{"formula": "TiNb2Si2", "sg": "P4/mbm", "xc": "r2SCAN", "wavelength of the dip in reflectivity [nm]": 480, "reflectance at the dip minimum [%]": 45}
{"formula": "Ti3Pd2Pt3", "sg": "Immm", "xc": "r2SCAN", "wavelength of the dip in reflectivity [nm]": 600, "reflectance at the dip minimum [%]": 50}